Task: estimate the r²SCAN result for Cu₃NaTe₂ in R3̄m.
Answer: cell volume (hexagonal axes) 371.2 Å³ and number of formula units Z 3

Task: estimate the r²SCAN result for Al₃Ni₂Li₃ in P6̄2m.
Answer: unit cell volume 109.6 Å³ and number of atoms in the cell 8

Q: What does PBEsol give for Cr₅V₃ in P4/mmm?
A: The volume of the unit cell is 93.65 Å³ and the number of atoms in the cell is 8.

Task: estimate the LDA result for MnRhS₄ in P2₁/c.
Answer: cell volume 163.9 Å³ and number of formula units Z 2

Task: estimate the r²SCAN result for BeHgSiO₄ in I4̄.
Answer: cell volume V (14 atoms) 163.7 Å³

Q: What does MACE-MPA-0 (machine-learned potential) give for HgTe in F4̄3m?
A: The volume of the unit cell is 296.5 Å³ and the number of atoms in the cell is 8.

Q: What does r²SCAN+rVV10 give for SnF4 in Fdd2?
A: The unit cell volume (40 atoms) is 511.2 Å³.

Task: estimate the PET-OMat-S (machine-learned potential) result for CdNiMn₂Sb₂ in R3m.
Answer: unit cell volume (hexagonal axes) 381.0 Å³, number of formula units Z 3 and volume per atom 21.17 Å³

Q: What does r²SCAN+U give for Ag₂Ni₃Mn₃FePdAs₂O₂₄P₄ in C2?
A: The volume of the unit cell is 930.4 Å³ and the number of atoms in the cell is 80.

Q: What does SevenNet-0+D3(BJ) (machine-learned potential) give for AlIn₂PSb₂ in Imm2?
A: The cell volume (12 atoms) is 352.8 Å³.

Q: What does r²SCAN give for SnTi₂ in I4/mmm?
A: The conventional cell volume is 109.4 Å³, the number of formula units Z is 2 and the volume per atom is 18.23 Å³.

Task: estimate the HSE06+D3 result for TlNO₂ in Amm2.
Answer: volume of the unit cell (8 atoms) 148.5 Å³

Q: What does r²SCAN give for NiIr3Si2 in P-3m1?
A: The cell volume (6 atoms) is 76.98 Å³.

Q: What does PET-OMat-S (machine-learned potential) give for SnSi₃O₈ in P2/m?
A: The volume of the unit cell is 109.1 Å³ and the number of formula units Z is 1.

Task: estimate the SevenNet-l3i5 (machine-learned potential) result for VPrO₃ in Pm3̄m.
Answer: unit cell volume 61.20 Å³ and number of formula units Z 1

Q: What does r²SCAN give for pyrochlore Pd₂Gd₂O₇?
A: The unit-cell volume is 1072 Å³ and the number of atoms in the cell is 88.

Task: estimate the r²SCAN+rVV10 result for AcNaS₂ in I4₁/amd.
Answer: unit cell volume 435.8 Å³ and number of atoms in the cell 16

Task: estimate the HSE06 result for Cu₂Li₁₀BN₅ in R3̄m.
Answer: conventional cell volume (hexagonal axes, Z = 3) 537.3 Å³ and volume per atom 9.950 Å³

Q: What does rVV10 give for Sc₂Sn₂Se₅ in P3̄m1?
A: The unit cell volume is 239.0 Å³ and the number of formula units Z is 1.

Q: What does r²SCAN give for L10 PtCo in P4/mmm?
A: The unit cell volume (2 atoms) is 26.70 Å³ and the volume per atom is 13.35 Å³.

Q: What does SevenNet-l3i5 (machine-learned potential) give for Li₂ClBr in P3m1?
A: The conventional cell volume is 93.98 Å³, the number of formula units Z is 1 and the volume per atom is 23.49 Å³.

Q: What does r²SCAN give for Ga₂AuPd₂ in P4/mbm?
A: The unit cell volume is 153.8 Å³ and the number of atoms in the cell is 10.

Q: What does r²SCAN give for Pd₂CuKF₈ in P1̄?
A: The unit cell volume (Z = 1) is 174.5 Å³.

Task: estimate the r²SCAN+rVV10 result for Ti₂YRbO₆ in P4/mmm.
Answer: volume of the unit cell (10 atoms) 146.7 Å³ and volume per atom 14.67 Å³